According to r²SCAN + spin-orbit coupling, Mg2Rh5AlB2 (space group No. 127) (remark: The undoped crystal's own electrons and holes change the coefficient by 10 μV/K or more up to 10²¹ per cm³ at 300 K, up to 10²¹ at 600 K and up to 10²¹ at 900 K, and the second set's often at heavier doping and lower temperature too. Those values hang on the overlap, and on giving electrons and holes the same relaxation time. r2SCAN can close a real gap) has an undoped Seebeck coefficient α at 300 K (scattering rate ∝ DOS) of 7 μV K⁻¹, an undoped Seebeck coefficient α at 600 K (scattering rate ∝ DOS) of 9 μV K⁻¹ and an undoped Seebeck coefficient α at 900 K (scattering rate ∝ DOS) of 13 μV K⁻¹.
According to r²SCAN + spin-orbit coupling, La2BiO5 (space group No. 14) (remark: The undoped crystal's own electrons and holes change the coefficient by 10 μV/K or more up to 10²⁰ per cm³ at 300 K, up to 10²⁰ at 600 K and up to 10²¹ at 900 K, and the second set's often at heavier doping and lower temperature too. Those values, of which some even have their sign reversed, hang on the gap, and on giving electrons and holes the same relaxation time. r2SCAN usually makes a gap too narrow. HSE06 gives these bands a gap of 0.11 eV) has an undoped Seebeck coefficient α at 300 K (scattering rate ∝ DOS) of 14 μV K⁻¹, an undoped Seebeck coefficient α at 600 K (scattering rate ∝ DOS) of 14 μV K⁻¹ and an undoped Seebeck coefficient α at 900 K (scattering rate ∝ DOS) of 12 μV K⁻¹.